crystal & symmetry & system & theory & remark & result \\
\hline
ThS$_{2}$(100) [Pnma]/InP(100) [F$\bar{4}$3m] interface, lattice match 4 & - & - & r²SCAN+rVV10 & - & work of separation per unit area 0.899 J/m²; closest atomic contact across the interface 2.21 Å; interface dipole 0.385 eV \\
Hf$_{2}$Se$_{3}$ & P2$_{1}$/m & - & r2SCAN & - & second-order elastic constant C$_{46}$ 13.7 GPa \\
NaLi$_{2}$LaBi$_{2}$ & P$\bar{3}$m1 & at the lattice parameters of NaLi$_{2}$LaSb$_{2}$ & HSE06 & - & calculated minimum vertical band gap 1.260 eV \\
cubic trisodium antimonide & - & - & r²SCAN+SOC & The undoped crystal's own electrons and holes change the coefficient by 10 μV/K or more up to 10¹⁸ per cm³ at 900 K, and the second set's often at heavier doping and lower temperature too. Those values hang on the gap, and on giving electrons and holes the same relaxation time. r2SCAN usually makes a gap too narrow. HSE06 gives these bands a gap of 0.96 eV & 600 K conductivity-to-relaxation-time ratio (undoped) 0.00043 ×10¹⁸ per Ω m s; 900 K conductivity-to-relaxation-time ratio (undoped) 0.023 ×10¹⁸ per Ω m s \\
Nb2SnC MAX phase & P63/mmc & - & r2SCAN & - & plasma frequency 5.42 eV; Fermi velocity v$_{F}$ (rms) 6.66 ×10⁵ m/s; product of electrical resistivity ρ and carrier mean free path λ 11.8 ×10⁻¹⁶ Ω m²; ħω_p,min 3.82 eV; largest principal plasma frequency 6.06 eV; best-axis ρλ 9.71 ×10⁻¹⁶ Ω m² \\
ferrous hydrazinium sulfate & P$\bar{1}$ & - & r²SCAN+U+rVV10 & - & Fe-projected mean phonon frequency 196 cm-1; N-projected mean phonon frequency 698 cm-1; H-projected mean phonon frequency 1803 cm-1; S-projected mean phonon frequency 675 cm-1; O-projected mean phonon frequency 496 cm-1 \\
YMgCrS$_{4}$ & Imma & - & r2SCAN & - & ratio of bulk to shear moduli (K/G) 2.51; speed of longitudinal sound waves 5.85 km/s; transverse speed of sound 2.98 km/s; Debye sound velocity v$_{D}$ 3.34 km/s; Debye characteristic temperature 357 K; κ$_{ph}$,min 0.84 W/(m K) \\
CaBr$_{2}$·2H$_{2}$O & C2/m & - & r²SCAN+rVV10 & - & nearest-neighbour O–H distance 0.97 Å; nearest-neighbour Ca–O distance 2.30 Å; nearest-neighbour H–Br distance 2.37 Å \\
In(101) [I4/mmm] deposited on Ag$_{2}$MoO$_{4}$(111) [Fd$\bar{3}$m] & - & - & r²SCAN+rVV10 with HSE06 band edges & this method failed a lab check: a barrier's change between two metals on one substrate & Schottky barrier to the conduction band 0.957 eV; Schottky barrier to the valence band 2.54 eV \\
Mg3Al2P4 & C2/c & at 6 GPa & r2SCAN & - & calculated bandgap energy 1.56 eV \\
CeYbPo$_{3}$ & Cmcm & - & r²SCAN+rVV10 & - & E$_{f}$ -1.28 eV per atom \\
Fe4Pt5Ni & P4/mmm & at 6 GPa & r2SCAN & - & total magnetic moment per atom 1.53 Bohr magnetons per atom \\